First-principles data

crystal  method  interfacial work of separation [J/m^2]  closest atomic contact across the interface [angstrom]  interfacial dipole [eV]
cubic NaBr (110) grown on tetragonal CuGaS$_{2}$ (110)  r²SCAN+rVV10  0.390  2.51  -1.51